According to DFT-r2SCAN, Ni4Cu3Ga2 in P-3m1 has a volume of the conventional unit cell of 102.2 Å³ and a number of formula units Z of 1.

At the DFT-PBEsol level, HfZrTa2Si4 in Pm shows a cell volume V of 127.5 Å³, a number of formula units Z of 1 and a volume per atom of 15.94 Å³.

According to OFR2, TaW4 in I4/m has a cell volume (10 atoms) of 160.2 Å³.

According to MACE-MPA-0 (machine-learned potential), Sc2AlInO6 in R3 has a cell volume (hexagonal axes) of 340.8 Å³ and a number of atoms in the cell of 30.

According to DFT-r2SCAN, Mg2TaN3 in Cc has a conventional cell volume (24 atoms) of 249.6 Å³.

According to PET-OMat-S (machine-learned potential), HfZrS4 in R-3m has a volume of the unit cell (hexagonal axes) of 348.0 Å³ and a number of atoms in the cell of 18.

According to DFT-r2SCAN, K4Er3ScO8 in R-3m has a cell volume (hexagonal axes) of 724.3 Å³ and a number of atoms in the cell of 48.

According to r2SCAN+rVV10, MnFeCoNi5 in Amm2 has a unit cell volume of 174.8 Å³ and a number of atoms in the cell of 16.

At the DFT-r2SCAN level, Cs2NaTaSe4 in I-42m shows a conventional cell volume (16 atoms) of 569.8 Å³.

At the DFT-PBE level, Hf2TiC3 in P-3m1 shows a unit-cell volume (Z = 1) of 70.70 Å³ and a volume per atom of 11.78 Å³.

At the PET-OMat-S (machine-learned potential) level, TiSiC2 in P63mc shows a unit cell volume of 95.18 Å³, a number of atoms in the cell of 8 and a volume per atom of 11.90 Å³.

At the DFT-r2SCAN level, YAgSeS in P3m1 shows a cell volume V (12 atoms) of 297.5 Å³.